Simulation summary

Task: estimate the PBEsol result for As1 Cs1 I4 (#65).
Answer: unit-cell volume 579.7 Å³ and number of atoms in the cell 12

Q: What does AM05 give for O8 Sc1 Ta2 Y1 (#3)?
A: The cell volume V is 144.2 Å³, the number of atoms in the cell is 12 and the volume per atom is 12.02 Å³.